When hexagonal KNi2In9 (space group P6/mmm, No. 191) is calculated with DFT-PBE, the magnetization M is 0.00 μB/atom.
We ran DFT-PBEsol on GaSb (under biaxial strain of -1% in the (110) plane) and found that its S-wave velocity of the polycrystalline material is 2.348 km s⁻¹ and its Θ_D (elastic) is 255.5 K. When unstrained GaSb (F-43m) is measured, the transverse speed of sound is 2.52 km/s and the Debye temperature is 265 K.
When fluorite CdF2 (under biaxial strain of -1.6% in the (001) plane) is calculated with DFT-PBEsol, the ρ is 6.492 g/cm3, the mean nearest-neighbour distance is 2.321 Å, the shortest Cd nearest-neighbour distance is 2.321 Å, the largest Cd–ligand distance in the first coordination shell is 2.321 Å and the strain along the (001) plane normal is 1.323 %. Experiment gives unstrained CdF2 (Fm-3m) a density of 6.33 g/cm³ (298 K).
When ScCuSn (space group R3m) is calculated with DFT-r2SCAN, the ρ is 6.48 g/cm3, the E_compound − E_competing phases is 21 meV/atom, the crystal binding energy relative to isolated atoms is 4.31 eV per atom and the total density of states (TDOS) at E_F is 0.16 per eV per atom.
We ran DFT-HSE06 on orthorhombic Cs2SnBi2 (space group Ibam, No. 72) and found that its theoretical direct band gap is 1.05 eV, its ρ is 5.26 g/cm3 and its E_compound − E_competing phases is -22 meV/atom.
We ran DFT-r2SCAN on cubic ZrTaRu2 (space group Fm-3m, No. 225) (remark: the magnetic order is undecided) and found that its maximum local magnetic moment is 0.22 Bohr magnetons, its magnetisation μ_0M is 0.06 T, its absolute spin polarisation at the Fermi level is 46 % and its magnetic energy difference ΔE = E_other − E_FM (lowest-energy other order) is 1 meV per magnetic atom.
We ran DFT-HSE06 on monoclinic Sc2SeS2 (space group C2/m, No. 12) and found that its formation energy is -2.08 eV per atom.
We ran DFT-r2SCAN on monoclinic Be3BrF5 (space group C2, No. 5) and found that its formation energy is -3.09 eV per atom.
We ran r2SCAN+rVV10 on cubic Cd3As2 (space group Pn-3m, No. 224) and found that its magnetization M is 0.00 μB/atom.
We ran r2SCAN+rVV10 on B1 SrO and found that its indirect-gap exciton binding energy corrected for screening by lattice polarization is 0.1124 eV, its lowest exciton binding energy including phonon screening is 0.1124 eV, its lowest-exciton radius r_exc including lattice polarization is 6.4 Å, its relative weakening of the lowest-lying exciton's binding by ionic polarisation is 69 % and its phonon energy ħω below which 90% of the lattice screening arises is 59 meV.
When hexagonal LiBaBi (space group P-6m2, No. 187) is calculated with r2SCAN+rVV10, the theoretical energy band gap is 0.75 eV.
When Mn2PBr (space group R-3m) (on the lattice of Mn2PCl) is calculated with DFT-PBEsol, the theoretical E_g (direct) is 0.716 eV.
When hexagonal K3As (space group P63/mmc, No. 194) is calculated with DFT-HSE06, the theoretical direct band gap is 0.78 eV.
When rhombohedral Pd6Pt9P2 (space group R-3, No. 148) (NSP calculation) is calculated with DFT-r2SCAN, the ρ is 15.73 g/cm3, the crystal binding energy relative to isolated atoms is 5.06 eV per atom and the total density of states (TDOS) at E_F is 0.567 per eV per atom.
We ran r2SCAN+rVV10 on tetragonal MnAsO4 (space group I41md, No. 109) and found that its maximum local magnetic moment is 3.32 Bohr magnetons, its magnetisation μ_0M is 0.79 T and its magnetic energy difference ΔE = E_other − E_FM (lowest-energy other order) is 23 meV per magnetic atom.
We ran DFT-r2SCAN on monoclinic Sr5Mg6Hg4P10 (space group C2/m, No. 12) and found that its ρ is 4.81 g/cm3, its E_compound − E_competing phases is 24 meV/atom and its crystal binding energy relative to isolated atoms is 3.10 eV per atom.